Simulation summary

| compound | space group | system | functional | Seebeck coefficient at 900 K (doping 1e+18 per cm³) [μV/K] | Seebeck coefficient at 900 K (doping 1e+19 per cm³) [μV/K] | Seebeck coefficient at 900 K (doping 1e+20 per cm³) [μV/K] | Seebeck coefficient at 900 K (doping 1e+21 per cm³) [μV/K] |
|---|---|---|---|---|---|---|---|
| Bi2 Pt3 Se2 | #199 | valence-band holes | HSE06 + spin-orbit coupling | -11 | -11 | -11 | -13 |